Compound	Space group	System	Method	Result
NbSe₃	P2₁/m	-	HSE06+D3	a 9.764 Å; lattice parameter b 3.430 Å; c lattice constant 15.131 Å; β angle 107.82 °
GaGe₃Ti₂	Amm2	+1.6% biaxial strain in the (001) plane	PBEsol	softest optical mode frequency at q = 0 (negative if unstable) 99.64 cm-1
AlNb₂W₃	P2/m	-	PBEsol	cell volume per atom 16 A^3/atom
AgCu₂In₂MgY₃	Amm2	-	r²SCAN	small-sphere absorption in water over the 400–700 nm range 18 μm²/μm³; small-sphere absorption in water over the 700–1350 nm range 6.2 μm²/μm³